DFT results

- CaHfSi2O7 [C2]: r²SCAN energy above hull (E_hull) 1 meV per atom, E_coh 6.80 eV atom⁻¹, volumetric mass density 4.74 g/cm³, formation enthalpy with spin-orbit coupling -3.370 eV atom⁻¹
- CsNiHfS3 [Cmcm, #63]: r²SCAN energy above hull (E_hull) 12 meV per atom, E_coh 4.87 eV atom⁻¹, volumetric mass density 5.50 g/cm³
- KCdUCl6 [P-31c, #163]: r2SCAN+U energy above hull (E_hull) 42 meV per atom, volumetric mass density 3.47 g/cm³
- orthorhombic germanium(II) sulfide [Pnma, #62]: r2SCAN+rVV10 energy above hull (E_hull) 20 meV per atom, E_coh 3.85 eV atom⁻¹, volumetric mass density 4.12 g/cm³; vs experimental value: cohesive energy = 715 kJ/mol (heats of formation), density = 4.24 g/cm³ (single crystal, 298 K)
- KInMo2O8 [Pnma, #62]: r²SCAN energy above hull (E_hull) 0.0 meV per atom, E_coh 5.24 eV atom⁻¹, volumetric mass density 4.11 g/cm³
- CaBeAsH [R-3m, #166]: r²SCAN energy above hull (E_hull) 46 meV per atom, E_coh 3.58 eV atom⁻¹, volumetric mass density 3.31 g/cm³
- ZnFeI4 [I-4, #82]: r2SCAN+U+rVV10 energy above hull (E_hull) 23 meV per atom, volumetric mass density 4.73 g/cm³, formation enthalpy with spin-orbit coupling -0.512 eV atom⁻¹
- Cs3Y3PuO8 [R-3m, #166]: r2SCAN+U energy above hull (E_hull) 17 meV per atom, volumetric mass density 5.81 g/cm³
- Cu2ZnGeSe2S2 [Fmm2, #42]: r²SCAN energy above hull (E_hull) 16 meV per atom, E_coh 3.50 eV atom⁻¹, volumetric mass density 5.04 g/cm³
- Ca2(O2)Br2 [C2/m]: r2SCAN+rVV10 energy above hull (E_hull) 33 meV per atom, E_coh 4.42 eV atom⁻¹, volumetric mass density 3.52 g/cm³
- ordered Ge0.75Si0.25 [P-4m2, #115]: r²SCAN energy above hull (E_hull) 8 meV per atom, E_coh 4.07 eV atom⁻¹, volumetric mass density 4.63 g/cm³
- Tl2Pb3HfSe6 [C2/m, #12]: r2SCAN+rVV10 energy above hull (E_hull) 48 meV per atom, E_coh 3.88 eV atom⁻¹, volumetric mass density 8.16 g/cm³, formation enthalpy with spin-orbit coupling -0.735 eV atom⁻¹
- SrPb5Br12 [C2/m]: r2SCAN+rVV10 energy above hull (E_hull) 42 meV per atom, E_coh 3.20 eV atom⁻¹, volumetric mass density 5.44 g/cm³, formation enthalpy with spin-orbit coupling -1.161 eV atom⁻¹
- CsHgI [P-3m1, #164]: r2SCAN+rVV10 energy above hull (E_hull) 164 meV per atom, E_coh 2.03 eV atom⁻¹, volumetric mass density 5.35 g/cm³, formation enthalpy with spin-orbit coupling -1.004 eV atom⁻¹
- InVSbO6 [C2/c]: r2SCAN+U energy above hull (E_hull) 52 meV per atom, volumetric mass density 6.13 g/cm³, formation enthalpy with spin-orbit coupling -1.984 eV atom⁻¹
- Rb3Au2I [I4/mmm, #139]: r²SCAN energy above hull (E_hull) 64 meV per atom, E_coh 2.45 eV atom⁻¹, volumetric mass density 4.73 g/cm³, formation enthalpy with spin-orbit coupling -0.680 eV atom⁻¹
- Ba4BiSbO8 [Cmmm, #65]: r²SCAN energy above hull (E_hull) 5 meV per atom, E_coh 4.96 eV atom⁻¹, volumetric mass density 6.76 g/cm³, formation enthalpy with spin-orbit coupling -2.367 eV atom⁻¹
- TeOF2 [P21, #4]: r²SCAN energy above hull (E_hull) 0.0 meV per atom, E_coh 3.54 eV atom⁻¹, volumetric mass density 4.91 g/cm³, formation enthalpy with spin-orbit coupling -1.803 eV atom⁻¹
- C8H8Br2 [P21/c, #14]: r2SCAN+rVV10 energy above hull (E_hull) 106 meV per atom, E_coh 4.69 eV atom⁻¹, volumetric mass density 2.19 g/cm³
- MgSn3Br2Cl6 [C2/m]: r2SCAN+rVV10 energy above hull (E_hull) 85 meV per atom, E_coh 3.22 eV atom⁻¹, volumetric mass density 3.61 g/cm³, formation enthalpy with spin-orbit coupling -1.287 eV atom⁻¹
- LuCuZrS4 [Imma, #74]: r²SCAN energy above hull (E_hull) 0.0 meV per atom, E_coh 5.35 eV atom⁻¹, volumetric mass density 5.15 g/cm³
- barium pentatitanate [P21/c, #14]: r²SCAN energy above hull (E_hull) 1 meV per atom, E_coh 6.71 eV atom⁻¹, volumetric mass density 4.55 g/cm³; vs experimental value: density = 4.58 g/cm³ (monoclinic, calculated from X-ray cell)
- RaRuTeO6 [P312, #149]: r²SCAN energy above hull (E_hull) 0.0 meV per atom, E_coh 4.69 eV atom⁻¹, volumetric mass density 6.36 g/cm³, formation enthalpy with spin-orbit coupling -1.671 eV atom⁻¹
- C7H11CuI2N2 [C2/m, #12]: r2SCAN+rVV10 energy above hull (E_hull) 127 meV per atom, E_coh 4.36 eV atom⁻¹, volumetric mass density 2.73 g/cm³, formation enthalpy with spin-orbit coupling -0.174 eV atom⁻¹
- LiV2O5 [Pmn21, #31]: r2SCAN+U energy above hull (E_hull) 52 meV per atom, volumetric mass density 3.32 g/cm³
- Lu2Ge2O7 [P41212]: r²SCAN energy above hull (E_hull) 18 meV per atom, E_coh 6.12 eV atom⁻¹, volumetric mass density 7.29 g/cm³
- CsAuO [I4/mmm, #139]: r2SCAN+rVV10 energy above hull (E_hull) 0.0 meV per atom, E_coh 3.43 eV atom⁻¹, volumetric mass density 7.35 g/cm³, formation enthalpy with spin-orbit coupling -0.947 eV atom⁻¹; vs experimental value: CsAuO (tetragonal, KAgO type, I-4): density = 7.26 g/cm³ (directly measured density)
- EuFe2Cl8 [P2/c, #13]: r2SCAN+U+rVV10 energy above hull (E_hull) 64 meV per atom, volumetric mass density 3.09 g/cm³
- Ba2IrTaO6 [Fm-3m, #225]: r²SCAN energy above hull (E_hull) 16 meV per atom, E_coh 6.29 eV atom⁻¹, volumetric mass density 9.24 g/cm³, formation enthalpy with spin-orbit coupling -2.682 eV atom⁻¹
- C24H28N2 [P-1]: r2SCAN+rVV10 energy above hull (E_hull) 133 meV per atom, E_coh 4.87 eV atom⁻¹, volumetric mass density 1.27 g/cm³
- C15H15NSe2 [P-1, #2]: r2SCAN+rVV10 energy above hull (E_hull) 176 meV per atom, E_coh 4.87 eV atom⁻¹, volumetric mass density 1.88 g/cm³
- Li3MnNbO6 [C2, #5]: r2SCAN+U energy above hull (E_hull) 54 meV per atom, volumetric mass density 4.08 g/cm³